Computed values

Within vdW-DF2, tetragonal AgRu (space group P4/mmm) is found to have a net magnetization of 0.0 μ_B/atom.